IrTe2 in C2/m
functional: PW91
cell volume: 449.8 Å³
number of formula units Z: 6
volume per atom: 24.99 Å³

Co2CuAl2 in I4/mmm
functional: MACE-MPA-0 (machine-learned potential)
remark: doubtful: it relaxed to a cell whose proportions differ from the given one's by over 8%
cell volume (Z = 2): 120.7 Å³